Calculated properties

Sc2RuNi in P4/mmm
functional: DFT (PBEsol)
product of resistivity and electron mean free path along the c direction: 12.74 10⁻¹⁶ Ω m²
VRH Poisson's ratio: 0.297
aggregate compressional wave velocity VP: 5.756 km s⁻¹
polycrystalline transverse sound velocity: 3.091 km s⁻¹
ΘD (elastic): 411.6 K

BiGaSe in P3m1
functional: r2SCAN+rVV10
⟨V_Bader⟩(Bi): 37.5 Å³
⟨V_Bader⟩(Ga): 16.5 Å³
⟨V_Bader⟩(Se): 29.8 Å³

Si2(CN2)N2 in Aea2, point defect Ta_{C}, in equilibrium with the host's decomposition products
functional: r2SCAN with HSE06 band edges
remark: further charges may be stable
formation energy with the Fermi level at midgap: 4.63 eV

In3As2P in P3m1, wavelength: 850, thickness: 1500, diameter: 30, bias: 3, gap: HSE06, bands: hse06
functional: AMSET (on HSE06's bands)
electron mobility in the photodiode: 6952.7 cm2/V·s
μh (photodiode): 282.5 cm2/V·s

elpasolite caesium sodium bismuth chloride
functional: r2SCAN+SOC
valence-band spin-splitting energy: 0.00 meV
VB spin-splitting coefficient α: 0.00 eV Å
spin-orbit-induced spin splitting in the conduction band: 0.00 meV
SOC-induced spin-splitting parameter α (conduction band): 0.00 eV Å

SrMg4O5 in C2/m
functional: DFT (PBEsol)
E_form: -2.7 eV atom⁻¹

FeSnWO6 in C2/c
functional: r2SCAN+U
mean atomic spin moment of iron including its induced spin density: 4 Bohr magnetons

K2Pa(PO4)2 in P-3
functional: r2SCAN meta-GGA
magnetization: 0.052 T

BaCdPt2Ga in I-4m2
functional: HSE06 hybrid DFT
computed Eg: 0.0 eV

Ca3InP3 in Pnma, at 600 K
functional: r2SCAN meta-GGA
median MFP of heat-carrying phonons: 12 nm
median group velocity of heat-carrying phonons: 2.6 km s⁻¹
median lifetime of heat-carrying phonons: 4.0 ps

BiAuO3 in Pbcm, migration of the bismuth vacancy, ion charge: 3, path: the easiest that leads in all three directions
functional: r2SCAN on a learned potential's paths
migration barrier Em for 3D percolation: 3.78 eV

PuMn2Si2 in I4/mmm
functional: r2SCAN meta-GGA
absorptive part of the interband relative permittivity at 0.5 eV: 46
absorptive part of the interband relative permittivity at 0.75 eV: 35
absorptive part of the interband relative permittivity at 1 eV: 26
absorptive part of the interband relative permittivity at 1.25 eV: 23
absorptive part of the interband relative permittivity at 1.5 eV: 23
absorptive part of the interband relative permittivity at 2 eV: 22

Cu2NiV3(PO4)6 in P1
functional: r2SCAN+U
effective density of states for holes at T = 300 K: 1e+21 cm⁻³
separation of the two highest valence bands in the VBM spin channel: 0.24 eV
depth of the opposite-spin valence-band top below the VBM: 0.55 eV

TiCoCuGa in F-43m
functional: r2SCAN+SOC
Co orbital magnetic moment (spin quantization axis along [1 −1 1]): 0.045 Bohr magnetons
Ti orbital magnetic moment (spin quantization axis along [110]): 0.000 Bohr magnetons
Co orbital magnetic moment (spin quantization axis along [110]): 0.050 Bohr magnetons

MgBe2Te3 in Cmc21
functional: HSE06 hybrid DFT
computed minimum direct band gap: 3.36 eV

Ni4AuZn5 in P4/mmm
functional: r2SCAN meta-GGA
maximum ρλ over the transport axes: 12.2 ×10⁻¹⁶ Ω m²

LaCoNi in P-6m2
functional: r2SCAN+SOC
magnetocrystalline anisotropy energy: 0.13 meV per magnetic atom

YSc4S5 in Immm
functional: r2SCAN meta-GGA
Vzz at the Y nucleus: -3.16 ×10²¹ V/m²
yttrium electric field gradient (EFG) asymmetry parameter: 0.28

TiFe3Ga2 in P-3m1, double counting: fixed, bands: r2scan, kelvin: 600
functional: r2SCAN+DMFT at 600 K with a fixed double counting
magnetic-ion PDOS normalized to the total DOS at the poorer DMFT gap edge (0 when the gap is absent or determined by a wide band): 0.00 %

Ba3Ir2O9 in R-3c, (01-12) surface plane
functional: r2SCAN meta-GGA
γ_surf: 0.5 J/m2

MgV2O2F6 in P1
functional: r2SCAN+U and HSE06
maximum polar LO phonon wavenumber: 963 cm^-1

Fe6GaSi in P4/mmm
functional: r2SCAN meta-GGA
⟨V_Bader⟩(Fe): 11.3 Å³
⟨V_Bader⟩(Ga): 12.9 Å³
⟨V_Bader⟩(Si): 13.6 Å³

tsumoite (bismuth monotelluride)
functional: Boltzmann transport at a constant relaxation time (r2SCAN's bands fitted to HSE06's, with spin-orbit coupling)
Seebeck coefficient α (no doping, 300 K): 43 μV K⁻¹
n-type conductivity mass at 300 K and a doping level of 10²⁰ cm⁻³: 0.39 m_0
thermopower at 300 K for electron doping of 10²⁰ cm⁻³ within the constant scattering time approximation: -50 μV K⁻¹
p-type conductivity mass at 300 K and a doping level of 10²⁰ cm⁻³: 0.24 m_0
CRTA Seebeck coefficient α at a p-type carrier density of 10²⁰ cm⁻³ and 300 K: 63 μV K⁻¹
Nv*K* for electrons (n = 10²⁰ cm⁻³, T = 300 K): 2.1

BiIn2GaS6 in P21/m, point defect Sn_{Bi}
functional: DD-RSH-CAM
remark: further charges may be stable
(−/+) level relative to the valence band maximum: 1.23 eV
(−/+) level's depth below the conduction band minimum: 1.77 eV

TaW3Pt2 in Cmmm
functional: DFT (PBEsol)
volume per atom: 16 Å³/atom

Ga2TaSbO8 in Cmmm, free carriers (electrons)
functional: HSE06+SOC
maximum PF/τ at 300 K: 8.4 ×10¹⁰ W/(m K² s)
maximum PF/τ at 600 K: 26 ×10¹⁰ W/(m K² s)
maximum PF/τ at 900 K: 43 ×10¹⁰ W/(m K² s)

Cu2ZnSi0.25Ge0.75Te4 in I-42m, statistically disordered mixed crystal
functional: HSE06 hybrid DFT
computed Eg: 0.5 eV

La2Ni3As4 in P-4m2
functional: r2SCAN meta-GGA
Bader partial charge averaged over La sites: 1.57 e
Bader partial charge averaged over Ni sites: -0.11 e
Bader partial charge averaged over As sites: -0.71 e

KNaNbOF5 in P4/nmm
functional: r2SCAN meta-GGA
bulk modulus B0: 35 GPa

Sr6RhSb2 in P-62m
functional: DFT (PBEsol)
electronic DOS in a window of about ±0.2 eV centered on the Fermi energy: 0.840 states/eV per atom
G_VRH: 15.64 GPa
Young's modulus (Voigt–Reuss–Hill average): 40.48 GPa
C11: 54.77 GPa
C12: 22.37 GPa
C13: 21.45 GPa

Mn3Ni4Zn in R-3m
functional: r2SCAN meta-GGA
Mn 3d electron count per atom (filled states): 5.7
DOS-weighted average of E − EF over occupied Mn 3d states: -2.97 eV
Ni 3d electron count per atom (filled states): 8.8
DOS-weighted average of E − EF over occupied Ni 3d states: -2.72 eV
Zn 3d electron count per atom (filled states): 10
DOS-weighted average of E − EF over occupied Zn 3d states: -7.48 eV

YCo2Si2 in I4/mmm, on the lattice of CaCo2Si2
functional: r2SCAN meta-GGA
average nearest-neighbour interatomic distance: 2.417 Å
average Y-site bond length (16 nearest neighbors): 3.080 Å